{"formula": "trigonal Cr10FeSb6", "sg": "P-31m", "xc": "PBE", "remark": "another spin order may be lower", "total spin moment [μB/formula unit]": 13.4}